Simulation summary

L21 MnIr2Ga, Fe replacing Mn, 1/8 substitution | PBEsol | substitution energy E_sub: 0.39 eV
ilmenite-type zinc metastannate, Co replacing Zn, 1/8 substitution | HSE06 (remark: doubtful: it includes the strain energy of another functional's geometry) | substitution energy E_sub: -0.15 eV
TiW7 (Im-3m), Hf substituting for Ti, 1 in 4 | vdW-DF-cx (remark: doubtful: it includes the strain energy of another functional's geometry) | substitution energy E_sub: 0.57 eV
Hg3ZnSe2Te2 (Pm, #6), I replacing Te (next to 4 Hg), 1/8 substitution | LDA (remark: doubtful: it includes the strain energy of another functional's geometry) | substitution energy E_sub: -0.41 eV
Cu3FeSe4 (P-43m), Al substituting for Fe, 1 in 4 | PBEsol | substitution energy E_sub: -0.96 eV
zinc-blende ZnS, Mo replacing Zn, 1/16 substitution | r2SCAN+rVV10 | substitution energy E_sub: 3.64 eV
Ta2W2SSe7 (P3m1), Sb substituting for Se (site 3 of 7), 1 in 21 | optB88-vdW (remark: doubtful: it includes the strain energy of another functional's geometry) | substitution energy E_sub: 2.24 eV
TaNi9Zn2 (P4/mmm, #123), In replacing Zn, 1/8 substitution | r2SCAN (remark: doubtful: it includes the strain energy of another functional's geometry) | substitution energy E_sub: 0.33 eV
MgCd4SeTe4 (Cm), S substituting for Te (site 3 of 4), 1 in 12 | PBEsol | substitution energy E_sub: -0.85 eV
magnesium orthosilicate (Cmc21, #36), Mo replacing Si, 1/6 substitution | r2SCAN | substitution energy E_sub: 3.28 eV
B2 PdAl (Pm-3m), Sn substituting for Pd, 1 in 16 | MACE-MPA-0 (machine-learned potential) | substitution energy E_sub: 3.16 eV
Ru5Rh7 (P2/m, #10), Pd replacing Rh (next to 5 Rh and 7 Ru), 1/14 substitution | PET-OMat-S (machine-learned potential) | substitution energy E_sub: 0.41 eV
V2CS (R-3m), I substituting for S, 1 in 7 | PBEsol | substitution energy E_sub: 3.01 eV
CoNi4Si10 (C2/m, #12), Ge replacing Si (site 1 of 5), 1/30 substitution | r2SCAN+SOC (remark: doubtful: it includes the strain energy of another functional's geometry) | substitution energy E_sub: 0.62 eV
ZnMn3O7 (R-3), Ag substituting for Zn, 1 in 4 | r2SCAN+rVV10 (remark: not the ground state; doubtful: it includes the strain energy of another functional's geometry) | substitution energy E_sub: 4.07 eV
ZrAgCu (P-6m2, #187), Sc replacing Zr, 1/12 substitution | SG4 (remark: doubtful: it includes the strain energy of another functional's geometry) | substitution energy E_sub: 0.07 eV